Calculations on TiSnS2 (space group P63/mmc) with r2SCAN meta-GGA yield an absolute local spin moment on Ti including SOC of 0.57 μ_B and a net μ_spin (SOC) of 0.79 μB per formula unit. With r2SCAN meta-GGA, we obtain for Sr2CuAl2 (space group No. 71) a colour parameter L* of 80, a CIELAB a* of -5, a CIELAB b* of 4 and a CIELAB chroma C* of 6.